Simulation summary

With r²SCAN, we obtain for the zirconium silicide Zr<sub>3</sub>Si (P4<sub>2</sub>/n) (temp. 300 K) an upper cut-off frequency enclosing 50% of the integrated spectral thermal conductivity κ(ω) for 100 nm grains of 70 cm⁻¹ and an upper cut-off frequency enclosing 90% of the integrated spectral thermal conductivity κ(ω) for 100 nm grains of 119 cm⁻¹.

Calculations on cubic Mn<sub>3</sub>B<sub>7</sub>O<sub>13</sub>Cl boracite with HSE yield a high-frequency relative permittivity of 3.06, an optical index n of 1.75, a linear birefringence of 0.000, an optical reflectivity at photon energies below E<sub>g</sub> of 0.074 and an electronic polarisability of 22.3 Å³ per formula unit. When Mn3B7O13Cl (chambersite, Pca21) is measured, the size of the birefringence is 0.012 (single crystal, at 589 nm). When Mn3B7O13Cl (chambersite, orthorhombic, Pca21) is measured, the refractive index is 1.737 (at 589 nm).